Simulation summary

Task: estimate the r2SCAN+D4 result for (As2I4)(NH3) in P1.
Answer: unit-cell volume 278.5 Å³ and number of atoms in the cell 10

Q: What does r2SCAN meta-GGA give for Ga2HfO5 in P2/m, no. 10?
A: The unit-cell volume is 382.4 Å³ and the number of atoms in the cell is 32.

Task: estimate the SevenNet-l3i5 (machine-learned potential) result for YTiBr6 in Fm-3m, no. 225.
Answer: unit-cell volume (Z = 4) 1254 Å³

Task: estimate the PET-OMAD-S (machine-learned potential) result for Ta3Si2 in P4/mbm, no. 127.
Answer: unit-cell volume (10 atoms) 154.3 Å³

Task: estimate the r2SCAN meta-GGA result for AgAuZnGeSe4 in I-4.
Answer: unit-cell volume 394.3 Å³ and number of formula units Z 2

Q: What does GGA-PBEsol give for UPt2Si2 in P4/nmm, no. 129?
A: The unit-cell volume is 168.9 Å³, the number of formula units Z is 2 and the volume per atom is 16.89 Å³.

Q: What does GGA-PBEsol give for Pb4BeS4Te in I4/m, no. 87?
A: The unit-cell volume (20 atoms) is 484.5 Å³.

Task: estimate the r2SCAN+rVV10 result for AlTaS4 in P2/m.
Answer: unit-cell volume 122.3 Å³ and number of formula units Z 1

Task: estimate the GFN1-xTB (tight binding) result for In6P5N in C222.
Answer: unit-cell volume (Z = 2) 598.3 Å³

Task: estimate the r2SCAN meta-GGA result for La3Au4Si4 in Immm, no. 71.
Answer: unit-cell volume 466.4 Å³ and number of atoms in the cell 22

Q: What does PW91 give for ordered Zr0.25Ti0.75O2 in Cm, no. 8?
A: The unit-cell volume is 298.3 Å³ and the number of atoms in the cell is 24.

Task: estimate the r2SCAN+D3(BJ)-ATM result for Al2SnSe in I-42d.
Answer: unit-cell volume 425.4 Å³ and number of formula units Z 4

Q: What does r2SCAN+rVV10 give for silicon dicarbodiimide (Si(CN2)2) in Pn-3m, no. 224?
A: The unit-cell volume (14 atoms) is 292.3 Å³.

Task: estimate the r2SCAN+rVV10 result for SnMo4Tc2Se8 in P-1, no. 2.
Answer: unit-cell volume (15 atoms) 309.1 Å³

Task: estimate the DFT-LDA result for KCo2Ga9 in P6/mmm, no. 191.
Answer: unit-cell volume (12 atoms) 198.1 Å³

Task: estimate the WC result for Ta4Mo in R-3m, no. 166.
Answer: unit-cell volume (hexagonal axes) 257.7 Å³, number of formula units Z 3 and volume per atom 17.18 Å³